Computed values

MnFe2PtPd8 (Pmm2, No. 25) by PET-OMat-S (machine-learned potential) => volume of the unit cell 177.9 Å³, number of atoms in the cell 12